| crystal | space group | functional | result |
|---|---|---|---|
| Ca6MnO8 | No. 225 | r2SCAN+U | phonon cut-off frequency ν_max 580 cm^-1; highest zone-center longitudinal optical phonon frequency 579 cm^-1; arithmetic mean of the phonon frequencies 325 cm^-1; TD derived from the average phonon frequency 623 K; widest phononic band gap 0 cm^-1; ZPE 60.4 meV per atom |
| Bi2FeInO6 | No. 146 | r2SCAN+U | phonon cut-off frequency ν_max 636 cm^-1; arithmetic mean of the phonon frequencies 286 cm^-1; TD derived from the average phonon frequency 548 K; widest phononic band gap 25 cm^-1; ZPE 53.2 meV per atom; specific heat cv at 298 K 0.303 J/g·K |